rev-vdW-DF2 run on 2H-LiNbS2 finished: unit cell volume (8 atoms) = 125.2 Å³
r²SCAN run on B4IrV3 (P-6m2) finished: unit cell volume = 74.80 Å³, number of atoms in the cell = 8, volume per atom = 9.350 Å³
r²SCAN run on Fe5Si7 (I4mm) (remark: doubtful) finished: unit cell volume (Z = 2) = 302.1 Å³
r2SCAN+SOC run on RaSe2Sr (R-3m) finished: unit cell volume (hexagonal axes, Z = 3) = 423.0 Å³
r²SCAN run on MnO2 (Pbcn) finished: unit cell volume = 108.4 Å³, number of formula units Z = 4, volume per atom = 9.030 Å³
r²SCAN run on Cu2CoSiS4 (I-42m) finished: unit cell volume = 281.3 Å³, number of atoms in the cell = 16, volume per atom = 17.58 Å³
DFT-LDA run on SnSi2 (Cm) finished: unit cell volume = 565.6 Å³, number of formula units Z = 8, volume per atom = 23.57 Å³
PET-OMat-S (machine-learned potential) run on N4P3Sb (Cm) finished: unit cell volume = 256.9 Å³, number of formula units Z = 2, volume per atom = 16.05 Å³
r2SCAN+rVV10 run on Na4Al3Si3O12(OH) (R3c) finished: unit cell volume (hexagonal axes, Z = 6) = 1967 Å³, volume per atom = 13.66 Å³
r²SCAN run on BaZn4Sn12 (Im-3) finished: unit cell volume = 899.6 Å³, number of atoms in the cell = 34, volume per atom = 26.46 Å³
GGA-PBEsol run on Br6RbV (F-43m) finished: unit cell volume (Z = 4) = 1056 Å³
vdW-DF2 run on Sc2ZnSb4 (P-4m2) finished: unit cell volume (7 atoms) = 191.7 Å³
r²SCAN run on Be2Ge2P3Sb (C2) finished: unit cell volume = 307.6 Å³, number of formula units Z = 2
r2SCAN+rVV10 run on C14H9ClN4O2 (P21) finished: unit cell volume (60 atoms) = 633.6 Å³
r²SCAN run on AlNi3Y4 (Pmm2) finished: unit cell volume = 169.8 Å³, number of formula units Z = 1
TM run on AlIn2Ir3 (P4/mmm) finished: unit cell volume = 93.01 Å³, number of formula units Z = 1